DFT results

Crystal  Symmetry  Functional  Total magnetic moment [μB/formula unit]
CaVMnP2  I-4m2  DFT (r2SCAN)  1.96
Sr3GeN3  R-3  DFT (r2SCAN)  0.00